Simulation summary

1. I6Mg2V in C2/m, temperature: 300: r²SCAN+U+rVV10 (remark: without scattering by spins) largest principal value of the r2SCAN+U+vdW lattice thermal conductivity tensor at 300 K 4.5 W/m·K, r2SCAN+U BTE mean phonon thermal conductivity at 300 K neglecting phonon-isotope scattering 2.92 W/m·K, a-axis lattice thermal conductivity κ_lat at 300 K (r2SCAN+U, phonon BTE) 1.94 W/m·K, lattice contribution to the thermal conductivity along b at 300 K (Peierls–Boltzmann equation, r2SCAN with a Hubbard U correction) 4.46 W/m·K, c-axis lattice thermal conductivity at 300 K from the Boltzmann transport equation with r2SCAN+U 1.60 W/m·K